TiNi2Al (I4/mmm) was studied in PBEsol+DMFT, where its Sommerfeld coefficient equals 10.092 mJ/(mol K²). Experimentally, TiNi2Al (Heusler, Fm-3m) has a Sommerfeld coefficient of 13.368 mJ/(mol K²).